DFT results

Within r2SCAN, Ca2NiSn2 (space group C2/m) is found to have a unit-cell volume of 492.0 Å³ and a number of formula units Z of 4. Within HSEsol, MgCo (space group P4/mmm) is found to have a unit-cell volume of 30.04 Å³, a number of formula units Z of 1 and a volume per atom of 15.02 Å³. NH<sub>4</sub>NaNi<sub>3</sub>(P<sub>2</sub>O<sub>7</sub>)<sub>2</sub>·2H<sub>2</sub>O (space group C2/c) was studied in r2SCAN+U, where its unit-cell volume equals 1320 Å³ and its number of formula units Z equals 4. WMnRuGa (space group F-43m) was studied in r2SCAN, where its unit-cell volume equals 214.4 Å³ and its number of atoms in the cell equals 16. Within PET-OMat-S (machine-learned potential), PdNi<sub>4</sub> (space group C2/m) is found to have a unit-cell volume (10 atoms) of 117.7 Å³. Within r2SCAN, Nb<sub>5</sub>GaGe<sub>3</sub> (space group P6<sub>3</sub>/mcm) is found to have a unit-cell volume of 295.7 Å³, a number of atoms in the cell of 18 and a volume per atom of 16.43 Å³. SrCd<sub>2</sub>PSb (space group P3m1) was studied in vdW-DF-cx, where its unit-cell volume (5 atoms) equals 134.1 Å³. Within r2SCAN+rVV10, β-lithium nitride is found to have a unit-cell volume (8 atoms) of 66.96 Å³. HfWTi<sub>2</sub>Si<sub>4</sub> (space group Pm) was studied in PET-OMAD-S (machine-learned potential), where its unit-cell volume (8 atoms) equals 118.9 Å³. low cristobalite (silicon dioxide) was studied in SevenNet-0+D3(BJ) (machine-learned potential), where its unit-cell volume equals 166.3 Å³ and its number of formula units Z equals 4. GaGeO3 (space group P-31m) was studied in LDA, where its unit-cell volume equals 121.3 Å³ and its number of formula units Z equals 2. Within r2SCAN, NbVO<sub>5</sub> (space group P-1) is found to have a unit-cell volume of 155.3 Å³ and a number of atoms in the cell of 14.